Calculated properties

Tl2Si4O9 (P63/m), (10-10) surface | G₀W₀@r2SCAN, with the vacuum from r2SCAN | G0W0 ionization potential of the most stable surface: 7.65 eV | G0W0 electron affinity of the most stable surface: 1.93 eV